DFT results

Crystal & Symmetry & Functional & Remark & Total magnetic moment per formula unit [μB] \\
\hline
VMgLa$_{2}$O$_{6}$ & R$\bar{3}$ & r²SCAN+U & - & 1.0 \\
C$_{6}$H$_{4}$O$_{4}$N$_{4}$ & P$\bar{1}$ & HSE06+D3 & - & 0.00 \\
CoMgSi & Pnma & r2SCAN & - & 0.00 \\
K4V7SbO20 & Pm & r²SCAN+U & - & 0.00 \\
FeMg$_{4}$STe$_{4}$ & I$\bar{4}$ & AM05 & another spin order may be lower & 4.0 \\
C$_{16}$H$_{20}$MnN$_{2}$O$_{18}$ & P$\bar{1}$ & r²SCAN+U+rVV10 & - & 5.00 \\
Cr$_{3}$KTe$_{3}$ & P6$_{3}$/m & r2SCAN & - & 0.00 \\
V$_{15}$Ti$_{9}$O$_{56}$ & R3 & r²SCAN+U & the magnetic order is undecided & 0.99 \\